Formula, Space group, Functional, Result
monoclinic NiSeO2, C2, r2SCAN+U+rVV10, volume of the unit cell (Z = 4) 234.4 Å³; volume per atom 14.65 Å³
cubic Mn6PbO8, Fm-3m, PBE+U, volume of the unit cell (Z = 4) 950.4 Å³
monoclinic Ge3As2Sb, C2/m, optPBE-vdW, volume of the unit cell 637.2 Å³; number of formula units Z 4; volume per atom 26.55 Å³
tetragonal CTe2, P4_2/mnm, rVV10, volume of the unit cell (6 atoms) 209.8 Å³